* CO4Zr [P-1]: r2SCAN+rVV10 volume of the conventional unit cell (Z = 12) 905.0 Å³
* ε-Fe: LDA unit cell volume 19.07 Å³, number of atoms in the cell 2
* rock-salt CTi [Fm-3m]: PET-OMAD-S (machine-learned potential) volume of the conventional unit cell (8 atoms) 79.13 Å³
* CuSb31O48 [P1]: r2SCANh volume of the conventional unit cell (Z = 1) 1363 Å³
* Bi3O12Ra2Sb [C2]: PBEsol (remark: doubtful: the cell isn't fully relaxed) unit cell volume 632.3 Å³, number of atoms in the cell 36
* O7Pb3Rb2 [C2]: r2SCAN+rVV10 cell volume V 379.4 Å³, number of atoms in the cell 24, volume per atom 15.81 Å³
* Fe3Cr3S8 [R-3m]: r2SCAN cell volume V (hexagonal axes) 735.8 Å³, number of formula units Z 3, volume per atom 17.52 Å³
* Fe3BO6 [Pnma]: r2SCAN+U volume of the conventional unit cell 384.8 Å³, number of formula units Z 4
* AlLaO3 [P3m1]: MACE-MPA-0 (machine-learned potential) (remark: doubtful: it relaxed to a cell whose proportions differ from the given one's by over 8%) unit cell volume (5 atoms) 69.20 Å³
* TiPt2NiSi4 [Pm]: MACE-MPA-0 (machine-learned potential) cell volume 116.9 Å³, number of formula units Z 1
* Ag2Ge2NiO6 [Fdd2]: PBE+U conventional cell volume 1290 Å³, number of atoms in the cell 88
* pyrophanite (MnTiO3) [R-3]: r2SCAN+U conventional cell volume (hexagonal axes, Z = 6) 327.3 Å³, volume per atom 10.91 Å³
* FeRhSn2Sr2 [P-4m2]: SevenNet-0 (machine-learned potential) (remark: not the ground state) unit-cell volume (Z = 1) 155.7 Å³, volume per atom 25.95 Å³
* AgCu3O2 [R-3m]: SevenNet-l3i5 (machine-learned potential) (remark: doubtful: it relaxed to a cell whose proportions differ from the given one's by over 8%) volume of the unit cell (hexagonal axes) 260.9 Å³, number of formula units Z 3, volume per atom 14.50 Å³
* NaCl-type BrTl: PBEsol unit cell volume (Z = 4) 282.9 Å³
* LuAg2 [I4/mmm]: PET-MAD (a learned potential that was trained on r2SCAN), at its own relaxed structure and not DFT's volume of the unit cell 120.1 Å³, number of atoms in the cell 6, volume per atom 20.01 Å³